Rb2UBr5F in Cm, No. 8 was studied in r2SCAN+U, where its depth of the opposite-spin VBM below the overall VBM equals 1.06 eV and its opposite-spin CBM relative to the overall CBM equals 0.86 eV.
Within r2SCAN + SOC, electrons as charge carriers in Y3SbO7 in Cmcm, No. 63 is found to have a maximum PF/τ at 300 K of 3.0 ×10¹⁰ W/(m K² s), a maximum PF/τ at 600 K of 8.2 ×10¹⁰ W/(m K² s) and a maximum PF/τ at 900 K of 14 ×10¹⁰ W/(m K² s).
Within r2SCAN+U, CoFeF5 in Immm, No. 71 is found to have an E_form of -2.44 eV per atom.
C5H5O3N in P-1, No. 2 was studied in r2SCAN+rVV10, where its average electron effective mass equals 5.00 mₑ.
Rb3H2I in P-3m1, No. 164 was studied in r2SCAN+rVV10 shifted to the HSE06 gap, where its threshold energy for direct absorption of 1 per micrometer equals 4.27 eV, its theoretical optical absorption onset relative to E_g equals 0.03 eV, its threshold energy for direct absorption of 10 per micrometer equals 4.46 eV, its absorption coefficient at 589 nm from direct transitions equals 0.00 per μm and its limiting efficiency of a 0.5-micrometre-thick solar cell based on the direct absorption spectrum equals 0.0 %.
Within HSE06 hybrid DFT, the V_Al-Mg_Al complex in wurtzite aluminum nitride (remark: Mg_Al–v_Al(+2) can rearrange into a lower defect; the host may rearrange around Mg_Al–v_Al(+2); Mg_Al–v_Al can rearrange into a lower defect) is found to have a total spin moment for q = +2 of 2 Bohr magnetons.
Li2Sc2USe6 in C2/m, No. 12 was studied in r2SCAN meta-GGA, where its mean net atomic charge of Li from Bader analysis equals 0.91 e, its mean net atomic charge of Sc from Bader analysis equals 1.81 e, its mean net atomic charge of U from Bader analysis equals 1.99 e and its mean net atomic charge of Se from Bader analysis equals -1.24 e.
The (001) surface of ZnHPO4·H2O in P1 was studied in r2SCAN+rVV10, where its surface formation energy equals 0.35 J m-2.
Si on B's site in NaPbB5O9 in P21/c (site 4e at 0.33 0.11 0.73, in the growth that favours it most) was studied in r2SCAN with HSE06 band edges (remark: further charges may be stable), where its defect formation energy at the valence band maximum (q = +1) equals -2.17 eV.
Within r2SCAN+rVV10 shifted to the HSE06 gap, Rb4LaCe3S8 in R-3m is found to have a n_∞ of 1.99, an electronic part of the relative permittivity (ε_el) of 3.96, a n at 589 nm of 2.04, a Δn (long-wavelength limit) of 0.091, a birefringence at 589 nm of 0.107 and a constringence of 23.
MnRhSi in Pnma, No. 62 was studied in r2SCAN meta-GGA, where its principal EFG component V_zz at the Si site equals 2.69 ×10²¹ V/m² and its (V_xx − V_yy)/V_zz at the Si site equals 0.43.
Within r2SCAN meta-GGA, Ba2Te3O10 in C2/m, No. 12 is found to have a Te–O nearest-neighbor distance of 1.84 Å and a Ba–O nearest-neighbor distance of 2.73 Å.
Mo2RhNi in Pmmm was studied in BEEF-vdW, where its theoretical bandgap equals 0.00 eV.
TlSe2Cl6 in C2/c was studied in r2SCAN+rVV10, where its bandgap calculated with spin–orbit coupling (SOC) equals 0.00 eV.
Within r2SCAN meta-GGA, In8Ga5Sn in I-4, No. 82 is found to have a ⟨V_Bader⟩(In) of 24.9 Å³, a ⟨V_Bader⟩(Ga) of 22.4 Å³ and a ⟨V_Bader⟩(Sn) of 28.6 Å³.
Within r2SCAN and HSE06, La4MnOS6 in P63mc, No. 186 is found to have a static k value of 21.9.
Within r2SCAN+U, AgZnFeF6 in P-31c, No. 163 is found to have an rms vibrational amplitude of silver along a single axis at T = 0 K of 0.048 Å, an rms vibrational amplitude of zinc along a single axis at T = 0 K of 0.048 Å, an rms vibrational amplitude of iron along a single axis at T = 0 K of 0.045 Å and an rms vibrational amplitude of fluorine along a single axis at T = 0 K of 0.068 Å.
Ba2Au2SnP in P-6m2 was studied in r2SCAN meta-GGA, where its volume per atom equals 29.1 Å³/atom.
Within r2SCAN with HSE06 band edges, a H_i center in AgAsTeO6 in P-31c, No. 163 (remark: further charges may be stable) is found to have a transition level (+/-) above E_v of 1.94 eV and a transition level (+/-) below E_c of 0.17 eV.
Ga2Al2Sb3P7 in Imm2, No. 44 was studied in SevenNet-0 (machine-learned potential), where its bulk modulus B equals 60 GPa.
Hf2TaAl in P4/mmm, No. 123 was studied in DFT (PBEsol), where its E_form equals -0.16 eV per atom.
Cs3AcU2Te6 in C2/m, No. 12 was studied in r2SCAN+rVV10 shifted to the HSE06 gap, where its n_∞ equals 2.42, its electronic part of the relative permittivity (ε_el) equals 5.86, its n at 589 nm equals 2.25, its Δn (long-wavelength limit) equals 0.196, its birefringence at 589 nm equals 0.112 and its threshold energy for direct absorption of 1 per micrometer equals 1.35 eV.
Within r2SCAN meta-GGA, Ca6Au3Ge5 in Cm, No. 8 is found to have a worst-axis resistivity scaling figure of merit ρ_0 × λ of 185 ×10⁻¹⁶ Ω m².
Within r2SCAN+U+rVV10, Cs6Fe2O5 in C2/m is found to have a bulk modulus B of 34 GPa.